Simulation summary

IrSn4 in P3121, Sn 3d core level, reference: white tin, in space group 141 | r²SCAN | binding energy from the Fermi level 485.05 eV | binding energy shift 0.15 eV | initial state part of the shift 0.00 eV | screening part of the shift 0.16 eV
V₃W₅ in Im3̄m, #229, W 4f XPS peak, reference: tungsten, in space group 229 | r²SCAN | binding energy from the Fermi level 30.51 eV | binding energy shift -0.89 eV | initial state part of the shift -0.83 eV | screening part of the shift -0.05 eV
Ru₇IrO₁₆ in Immm, #71, Ru 3d XPS peak, reference: ruthenium, in space group 194 | r²SCAN | binding energy from the Fermi level 280.64 eV | binding energy shift 0.64 eV | initial state part of the shift 0.67 eV | screening part of the shift -0.04 eV
Hf₃Al₃C₅ in P6₃/mmc, #194, Al 2p XPS peak, reference: aluminium, in space group 225 | r²SCAN | binding energy from the Fermi level 73.12 eV | binding energy shift 0.42 eV | initial state part of the shift -0.52 eV | screening part of the shift 0.94 eV
delta-WC, C 1s XPS peak, reference: graphite, in space group 194 | r²SCAN | binding energy from the Fermi level 282.44 eV | binding energy shift -1.96 eV | initial state part of the shift -0.92 eV | screening part of the shift -1.05 eV